First-principles data

Within DFT (r2SCAN), tetragonal La2Pd3AuP4 (P-4m2) is found to have an absorptive part ε_2 of the interband dielectric function averaged from 800 to 2500 nm of 29.
Within DFT (r2SCAN), Sr2InGa2 (C2/m) is found to have an absorptive part ε_2 of the interband dielectric function averaged from 800 to 2500 nm of 21.
Ta2GeB (P63/mmc) was studied in DFT (r2SCAN), where its absorptive part ε_2 of the interband dielectric function averaged from 800 to 2500 nm equals 19.
orthorhombic ScCuGe (Pnma) was studied in DFT (r2SCAN), where its absorptive part ε_2 of the interband dielectric function averaged from 800 to 2500 nm equals 25.
orthorhombic TaRh6Be5 (Immm) was studied in DFT (r2SCAN), where its absorptive part ε_2 of the interband dielectric function averaged from 800 to 2500 nm equals 36.
Within DFT (r2SCAN), VCrB2 (Amm2) is found to have an absorptive part ε_2 of the interband dielectric function averaged from 800 to 2500 nm of 35.